Computed values

Task: estimate the DFT (PBEsol) result for ThRu2Si2 [I4/mmm].
Answer: density ρ 9.63 g/cm³ and density of states at the Fermi energy 0.52 per eV per atom

Q: What does DFT (r2SCAN) give for RbC2O2 [I4/mmm]?
A: The density ρ is 2.64 g/cm³ and the E_coh per atom is 5.40 eV per atom.

Q: What does optB86b-vdW give for SbSBr [Pnma]?
A: The density ρ is 4.86 g/cm³.
Measurements on SbSBr (Pnma) find a density of 4.94 g/cm³ (298 K, X-ray).

Q: What does r2SCAN+rVV10 give for Y2IrI2 [P63/mmc]?
A: The density ρ is 6.67 g/cm³, the E_compound − E_competing phases is 160 meV/atom, the E_coh per atom is 4.96 eV per atom and the density of states at the Fermi energy is 0.55 per eV per atom.

Q: What does r2SCANh give for SrPtGeSb2 [I4mm]?
A: The density ρ is 8.12 g/cm³.

Q: What does DFT (r2SCAN) give for Zr3Be4H [Imm2]?
A: The density ρ is 4.82 g/cm³, the E_coh per atom is 4.57 eV per atom and the density of states at the Fermi energy is 0.48 per eV per atom.

Task: estimate the r2SCAN+rVV10 result for BaTaO2(OH)3 [P1].
Answer: density ρ 6.18 g/cm³, E_compound − E_competing phases 26 meV/atom and E_coh per atom 5.49 eV per atom

Q: What does r2SCAN+rVV10 give for CdI2-type CoI2?
A: The density ρ is 5.66 g/cm³ and the E_coh per atom is 2.88 eV per atom.
As measured, it has a density of 5.68 g/cm³ (288 to 298 K) and a cohesive energy of 2.52 eV per atom (heats of formation).

Q: What does DFT (PBEsol) give for Mg2ZnGa [Fm-3m]?
A: The density ρ is 4.26 g/cm³ and the density of states at the Fermi energy is 0.32 per eV per atom.

Q: What does r2SCAN+rVV10 give for AgScP2S6 [P-31c]?
A: The density ρ is 3.18 g/cm³, the E_compound − E_competing phases is -39 meV/atom and the E_coh per atom is 4.08 eV per atom.

Q: What does r2SCAN+U give for CrVO(PO4) [C2/c]?
A: The density ρ is 4.04 g/cm³ and the E_compound − E_competing phases is -7 meV/atom.

Q: What does DFT (PBEsol) give for Zr2CdTe [Fm-3m]?
A: The density ρ is 8.23 g/cm³ and the density of states at the Fermi energy is 0.97 per eV per atom.

Q: What does DFT (r2SCAN) give for MgHg2ZnS4 [Pc]?
A: The density ρ is 5.50 g/cm³, the E_compound − E_competing phases is 30 meV/atom and the E_coh per atom is 2.75 eV per atom.

Q: What does DFT (r2SCAN) give for SrO3 [Aea2]?
A: The density ρ is 3.95 g/cm³, the E_compound − E_competing phases is 67 meV/atom and the E_coh per atom is 4.09 eV per atom.

Q: What does DFT (r2SCAN) give for CsAgTe [Pnma]?
A: The density ρ is 4.89 g/cm³ and the E_coh per atom is 2.67 eV per atom.

Task: estimate the DFT (r2SCAN) result for NaNdTi2O6 [Pmn2_1].
Answer: density ρ 5.25 g/cm³ and E_compound − E_competing phases -1 meV/atom

Q: What does optB86b-vdW give for ZrBrCl2 [Cmcm]?
A: The density ρ is 3.63 g/cm³, the E_compound − E_competing phases is 10 meV/atom and the density of states at the Fermi energy is 0.30 per eV per atom.

Q: What does DFT (r2SCAN) give for Th2O2Te [I4/mmm]?
A: The density ρ is 9.96 g/cm³, the E_coh per atom is 6.86 eV per atom and the density of states at the Fermi energy is 0.604 per eV per atom.

Task: estimate the DFT (PBEsol) result for HgZnSeSO8 [Pm].
Answer: density ρ 5.588 g/cm³, ⟨d_NN⟩ 1.672 Å, cell parameter a 4.857 Å, lattice constant b 6.360 Å, c 4.883 Å and lattice angle β of the conventional cell 95.89 deg

Task: estimate the DFT (PBEsol) result for cubic Na2S (+2% isotropic strain within the (001) plane).
Answer: density ρ 1.838 g/cm³, ⟨d_NN⟩ 2.840 Å, min. S–1NN distance 2.840 Å, maximum distance from S to its first-shell neighbors 2.840 Å and strain perpendicular to the (001) plane -1.150 %
Experimentally, unstrained Na2S (cubic, Fm-3m) has a density of 1.856 g/cm³ (287 K).

Task: estimate the DFT (r2SCAN) result for Li2Th3As2O4 [I4/mmm].
Answer: density ρ 8.29 g/cm³, E_compound − E_competing phases 2 meV/atom and E_coh per atom 6.32 eV per atom

Task: estimate the DFT (r2SCAN) result for La3Mg [Pm-3m].
Answer: density ρ 5.40 g/cm³, E_compound − E_competing phases 25 meV/atom and density of states at the Fermi energy 1.20 per eV per atom

Q: What does DFT (PBE) give for MgTi2B6 [P6/mmm]?
A: The density ρ is 3.82 g/cm³, the E_coh per atom is 6.25 eV per atom and the density of states at the Fermi energy is 0.10 per eV per atom.

Task: estimate the r2SCAN+rVV10 result for Si2B11O10S7 [P-1].
Answer: density ρ 2.36 g/cm³, E_compound − E_competing phases 39 meV/atom and E_coh per atom 5.96 eV per atom